We ran r2SCAN on CeNi5In (P63/mmc) and found that its electric field gradient (EFG) V_zz at indium nuclei is -3.71 ×10²¹ V/m², its electric field gradient asymmetry η at the indium nucleus is 0.00, its magnitude of C_Q(In) is 69.3 MHz and its highest NQR transition frequency for In is 11.5 MHz.
When the (112) face of YSbSe (P4/nmm) is calculated with r²SCAN+D4, the work function φ is 4.10 eV.
When K2Zn5P4 (Cmcm) is calculated with r2SCAN, the mean K Bader volume is 19.3 Å³, the mean Zn Bader volume is 14.1 Å³ and the mean P Bader volume is 26.3 Å³.
We ran r²SCAN+DMFT at 600 K with a fixed double counting, paramagnetic on ZrCrAs2 (P-3m1) and found that its gap in the paramagnetic DMFT spectral function is 0.0 eV, its highest DMFT-calculated instantaneous local moment along the quantization axis is 3.40 Bohr magnetons and its largest long-lived local moment along one axis in paramagnetic DMFT is 3.13 Bohr magnetons.
When Mg2GaAs (Cm) is calculated with r2SCAN, the average QTAIM charge of Mg is 1.58 e, the average QTAIM charge of Ga is -0.71 e and the average QTAIM charge of As is -2.46 e.
When SnPbTi2O6 (P4mm) is calculated with PBEsol, the lowest zone-center optical phonon frequency (negative if imaginary) is 31.05 cm-1, the average high-frequency dielectric constant is 6.812, the orientationally averaged refractive index in the long-wavelength limit is 2.610 and the birefringence n_∥ − n_⊥ relative to the optic axis is -0.063.
We ran r2SCAN on La2Pd5Pt5 (Pmmm) and found that its ε′(633 nm) is -6.7 and its ε_2 at 633 nm is 26.
When C incorporated on the As sublattice in HgIn4As4Se (R3m) (3a (0, 0, 0.25), allowed μ_i giving the lowest defect ΔH_f) is calculated with r²SCAN+rVV10 with HSE06 band edges, the defect formation energy at the valence band maximum (q = +1) is 3.95 eV, the defect formation energy at the valence band maximum (q = 0) is 3.39 eV and the defect formation energy at the valence band maximum (q = -1) is 3.42 eV.